Compound	Space group	Case	Theory	Remark	Result
KYP4O12	C2/c	-	DFT (r2SCAN)	-	stiffness coefficient c46 8.1 GPa
strontium calcium palladium oxide (Sr7CaPd2O12)	R32	conduction electrons	HSE06 + spin-orbit coupling	-	300 K Seebeck coefficient when doped to 1e+18 carriers per cubic centimeter -754 μV/K; 300 K Seebeck coefficient when doped to 1e+19 carriers per cubic centimeter -555 μV/K; 300 K Seebeck coefficient when doped to 1e+20 carriers per cubic centimeter -358 μV/K; 300 K Seebeck coefficient when doped to 1e+21 carriers per cubic centimeter -169 μV/K
Zr3BC3	P4/mmm	-	hybrid DFT (HSE06)	-	density of states within about 0.2 eV of the Fermi energy 0.165 states/eV per atom; G_VRH 148.2 GPa; E_VRH 361.8 GPa; elastic stiffness coefficient c11 420.9 GPa; elastic stiffness coefficient c12 132.4 GPa; elastic stiffness coefficient c13 73.77 GPa
intermetallic Sr2Pd	I4/mmm	-	hybrid DFT (HSE06)	-	calculated energy gap 0.0 eV
Hf0.77Si0.23O1.33N0.44 glass	-	-	r²SCAN+rVV10	a learned potential made the glass	harmonic vibrational heat capacity per unit mass at 500 K 0.350 kJ/(kg K); harmonic vibrational heat capacity per unit mass at 600 K 0.365 kJ/(kg K)
half-Heusler MnPdTe	-	-	DFT (r2SCAN)	-	volume dependence of the magnetic moment, ∂ln m/∂ln V 0.19; bulk modulus under hydrostatic loading 89.4 GPa
Lu4In2O9	P-3c1	gap: G0W0	G₀W₀@r²SCAN	-	calculated lowest direct QP bandgap (G0W0, before subtracting the exciton binding energy) 5.25 eV
intermetallic Co2Pt8Be7Ga3	Pmmm	-	DFT (r2SCAN)	-	cell volume per atom 12 Å^3/atom